Crystal & Space group & Method & Remark & Pugh ratio (K/G) & vl [km/s] & Transverse wave speed cT [km/s] & Mean sound velocity vm [km/s] & Debye temperature θD [K] & κph,min [W m-1 K-1] \\
\hline
Hf2ZrNiPd3As4 & No. 6 & r²SCAN & metallic, and in good metals electrons carry most of the heat & 2.38 & 4.73 & 2.45 & 2.75 & 315 & 0.79 \\
Ta5NbC6 & No. 12 & r²SCAN & metallic, and in good metals electrons carry most of the heat & 1.46 & 6.94 & 4.15 & 4.60 & 613 & 1.7 \\